## Na3Li5Fe4O12 (space group C2)
r2SCAN+U results
remark: the magnetic order is undecided
net magnetic moment: 0.17 μB/atom

## AcHCl2 (space group P6_3/mmc, #194)
HSE06 results
calculated least direct gap: 6.12 eV
density: 4.39 g/cm³

## GePN3 (space group P2_1, #4)
r2SCAN+rVV10 results
density: 4.09 g/cm³
cohesive energy: 4.73 eV/atom

## Hf2GeTe2 (space group R-3m, #166)
PBEsol results
phonon-limited resistivity at 300 K along the best direction: 16.21 μΩ cm
ratio of the highest to the lowest resistivity by direction: 3.06
phonon-limited resistivity at 77 K by Ziman's formula: 3.68 μΩ cm
rise of the phonon-limited resistivity with temperature at 300 K: 0.356 % per K
Drude lifetime of the electrons at 300 K: 15.6 fs
plasma energy in PBEsol: 3.88 eV

## CsCu2I3 (space group F-43m, #216)
r2SCAN+rVV10 results
formation energy: -0.70 eV/atom

## UNCl (space group R-3m)
r2SCAN+rVV10 results
remark: the magnetic order is undecided
size of the spin polarisation at Fermi level: 100 %
lead of parallel spins over the best other order: 0.3 meV per magnetic atom

## HfWTe (space group P4/nmm, #129)
r2SCAN+rVV10 results
volume: 21.6 Å³/atom

## Sr4TeS3 (space group Pm-3m, #221)
PBEsol results
bulk modulus: 47 GPa